Calculated properties

r²SCAN+rVV10 gives K2CeBr4F2 (C2/m) an energy above hull of 85 meV/atom, a cohesive energy of 4.00 eV/atom and a density of 3.78 g/cm³.
Measurements on F6K2Th (hexagonal, P-62m) find a density of 4910 kg/m³. r2SCAN meta-GGA gives F6K2Th (Immm) an energy above hull of 19 meV/atom, a cohesive energy of 5.31 eV/atom, a density of 4.45 g/cm³ and a formation energy with spin-orbit coupling of -3.876 eV/atom.
r²SCAN+rVV10 predicts that C3H12N12O3 (P-1) has an energy above hull of 450 meV/atom, a cohesive energy of 3.93 eV/atom and a density of 1.71 g/cm³.
r2SCAN meta-GGA predicts that Ho2K3O6Y (C2/m) (remark: 4f levels left out) has an energy above hull of 0.0 meV/atom and a density of 5.52 g/cm³.